First-principles data

Compound	Space group	Method	Theoretical direct gap Eg,dir [eV]
cubic ordered Ge₀.₈₇₅Si₀.₁₂₅	P4̄3m, no. 215	GGA-PBEsol	0.329